[r2SCAN] ScZn2Ge2 (Cmcm): elastic stiffness C11 = 178 GPa, elastic stiffness C12 = 59.1 GPa, elastic stiffness C13 = 47.2 GPa, elastic stiffness C22 = 127 GPa, elastic stiffness C23 = 57.0 GPa, elastic stiffness C33 = 178 GPa
[r2SCAN] YCuW2O8 (P-1): Pugh's ductility index (B/G) = 1.98, P-wave velocity V_P = 4.84 km/s, shear wave velocity = 2.66 km/s, Debye sound velocity v_D = 2.97 km/s, θ_D = 377 K, κ_L,min = 1.0 W/(m K)
[r2SCAN+rVV10] Sr10Bi4O3 (I4/mmm): Sr-4d N(E_F) per eV per Sr atom = 0.51, Bi-6s N(E_F) per eV per Bi atom = 0.037, Bi-6p N(E_F) per eV per Bi atom = 0.052, O-2p N(E_F) per eV per O atom = 0.020
[r2SCAN+U] SrFeBP2O8(OH)2 (C2/c): per-atom electron population of the occupied Fe(3d) states = 5.6, occupied Fe 3d band center relative to the valence band maximum = -5.78 eV, per-atom electron population of the occupied H(1s) states = 0.4, occupied H 1s band center relative to the valence band maximum = -6.67 eV, per-atom electron population of the occupied B(2p) states = 1.1, occupied B 2p band center relative to the valence band maximum = -6.49 eV
[r2SCAN] MoNi3Pt12 (P4/mmm): magnetic moment per atom = 0.00 μB per atom
[MACE-MPA-0 (machine-learned potential)] Fe2AlGa3O8 (R-3m) (remark: not the ground state): wavenumber of the lowest-lying optical phonon at the Brillouin zone centre (negative if imaginary) = 123.4 cm⁻¹
[HSE06] HfNi2Si2 (I4/mmm), uniaxial strain ε = +0.5% along [110]: calculated E_g = 0.00 eV
[r2SCAN] PbTc2O6 (R-3m): mean Bader charge on lead atoms = 1.48 e, mean Bader charge on technetium atoms = 2.37 e, mean Bader charge on oxygen atoms = -1.04 e
[r2SCAN+rVV10] Cu2SiTe3 (Imm2): Pugh's ductility index (B/G) = 2.23, P-wave velocity V_P = 4.12 km/s, shear wave velocity = 2.18 km/s, Debye sound velocity v_D = 2.44 km/s, θ_D = 246 K, κ_L,min = 0.54 W/(m K)
[r2SCAN] melt-quenched amorphous 83.7SiO2·16.3Sc2O3 (remark: a learned potential made the glass): energy of formation = -3.090 eV per atom
[r2SCAN] CuAuIn2 (Amm2): mean atoms-in-molecules (AIM) basin volume for Cu = 15.6 Å³, mean atoms-in-molecules (AIM) basin volume for Au = 23.0 Å³, mean atoms-in-molecules (AIM) basin volume for In = 19.6 Å³
[r2SCAN+U+rVV10] (2 1 1)-oriented pyrochlore Y2Mn2O7 surface: surface IP = 5.47 eV